Simulation summary

| Crystal | Symmetry | System | Functional | Result |
|---|---|---|---|---|
| C2CoLa | P4_1, no. 76 | rhodium dopant on a cobalt site (Rh_{Co}), 25% Rh doping | r²SCAN | length of lattice vector a 3.893 Å; cell length c 14.69 Å; average distance from the dopant site to its 4 nearest neighbors 2.122 Å; per-atom volume change ΔV/V_0 3.054 % |
| H3LaO6Sr2Ti3 | P6_3/mmc, no. 194 | - | r²SCAN | net magnetization 0.00 μ_B/atom |